Computed values

Task: estimate the HSE06 with r²SCAN's spin-orbit shift result for Mo0.5W0.5Se2 on HfS2.
Answer: calculated energy gap of HfS<sub>2</sub> 2.01 eV and calculated energy gap of Mo<sub>0.5</sub>W<sub>0.5</sub>Se<sub>2</sub> 1.76 eV

Task: estimate the HSE06 with r²SCAN's spin-orbit shift result for a W<sub>0.5</sub>Mo<sub>0.5</sub>Se<sub>2</sub>/WSTe van der Waals heterostructure.
Answer: calculated energy gap of WSTe 1.65 eV and calculated energy gap of W0.5Mo0.5Se2 1.76 eV

Task: estimate the HSE06 with r²SCAN's spin-orbit shift result for a PbI<sub>2</sub>/GaSe van der Waals heterostructure.
Answer: calculated energy gap of GaSe 2.98 eV and calculated energy gap of PbI<sub>2</sub> 2.54 eV

Task: estimate the HSE06 with r²SCAN's spin-orbit shift result for a GaS/In2Se3-oct van der Waals heterostructure.
Answer: calculated energy gap of In<sub>2</sub>Se<sub>3</sub>-oct 1.504 eV and calculated energy gap of GaS 3.297 eV

Q: What does HSE06 with r²SCAN's spin-orbit shift give for a ZrSeS/BiTeI van der Waals heterostructure?
A: The calculated energy gap of BiTeI is 1.17 eV and the calculated energy gap of ZrSeS is 1.38 eV.

Task: estimate the HSE06 with r²SCAN's spin-orbit shift result for a WSeS/ZrSSe van der Waals heterostructure.
Answer: calculated energy gap of ZrSSe 1.376 eV and calculated energy gap of WSeS 1.904 eV

Task: estimate the HSE06 with r²SCAN's spin-orbit shift result for BiTeBr on SiH.
Answer: calculated energy gap of SiH 2.91 eV and calculated energy gap of BiTeBr 1.41 eV

Q: What does HSE06 with r²SCAN's spin-orbit shift give for a ZrS<sub>3</sub>/phosphorene van der Waals heterostructure?
A: The calculated energy gap of phosphorene is 1.554 eV and the calculated energy gap of ZrS<sub>3</sub> is 2.013 eV.

Task: estimate the HSE06 with r²SCAN's spin-orbit shift result for Mo0.25W0.75S2 on HgI2.
Answer: calculated energy gap of HgI<sub>2</sub> 2.56 eV and calculated energy gap of Mo<sub>0.25</sub>W<sub>0.75</sub>S<sub>2</sub> 2.05 eV

Q: What does HSE06 with r²SCAN's spin-orbit shift give for a Cu<sub>2</sub>WS<sub>4</sub>/phosphorene van der Waals heterostructure?
A: The calculated energy gap of phosphorene is 1.554 eV and the calculated energy gap of Cu<sub>2</sub>WS<sub>4</sub> is 2.485 eV.

Q: What does HSE06 with r²SCAN's spin-orbit shift give for a WSeS/PtTeSe van der Waals heterostructure?
A: The calculated energy gap of PtTeSe is 1.131 eV and the calculated energy gap of WSeS is 1.904 eV.

Task: estimate the HSE06 with r²SCAN's spin-orbit shift result for a MoSSe/antimonene van der Waals heterostructure.
Answer: calculated energy gap of antimonene 1.47 eV and calculated energy gap of MoSSe 1.94 eV

Q: What does HSE06 with r²SCAN's spin-orbit shift give for Mo0.5W0.5S2 on MoSeS?
A: The calculated energy gap of MoSeS is 1.94 eV and the calculated energy gap of Mo<sub>0.5</sub>W<sub>0.5</sub>S<sub>2</sub> is 2.05 eV.

Q: What does HSE06 with r²SCAN's spin-orbit shift give for PtTe2 on HfS3 (remark: unreliable, as it has next to no gap)?
A: The calculated energy gap of HfS<sub>3</sub> is 1.94 eV and the calculated energy gap of PtTe<sub>2</sub> is 0.646 eV.

Q: What does HSE06 with r²SCAN's spin-orbit shift give for a BiTeBr/WSe<sub>2</sub> van der Waals heterostructure (remark: unreliable, as it has next to no gap)?
A: The calculated energy gap of WSe<sub>2</sub> is 1.72 eV.